At the PBEsol level, half-Heusler LiCdP (F-43m) shows an E_form of -0.5 eV per atom.